First-principles data

θ-alumina (C2/m, no. 12), magnesium atom occupying an aluminum lattice site adjacent to a nitrogen atom occupying an oxygen lattice site by r2SCAN meta-GGA => binding energy E_b ((Mg(Al)–N(O))⁺² formed from Mg(Al)⁰ + N(O)⁺², positive if bound) 0.72 eV, binding energy E_b ((Mg(Al)–N(O))⁺¹ formed from Mg(Al)⁻¹ + N(O)⁺², positive if bound) 1.30 eV, binding energy E_b ((Mg(Al)–N(O))⁰ formed from Mg(Al)⁻¹ + N(O)⁺¹, positive if bound) 0.42 eV, binding energy E_b ((Mg(Al)–N(O))⁻¹ formed from Mg(Al)⁻¹ + N(O)⁰, positive if bound) -0.29 eV, binding energy E_b ((Mg(Al)–N(O))⁻² formed from Mg(Al)⁻¹ + N(O)⁻¹, positive if bound) -1.04 eV
germanium, substitutional bismuth impurity adjacent to interstitial fluorine by HSE06 hybrid DFT => binding energy E_b (Fermi level at the valence band maximum, positive if bound) 0.25 eV, binding energy E_b (Fermi level in the middle of the gap, positive if bound) 0.49 eV, binding energy E_b (Fermi level at the conduction band minimum, positive if bound) 0.49 eV, binding energy E_b (neutral pair from neutral constituents, positive if bound) 1.24 eV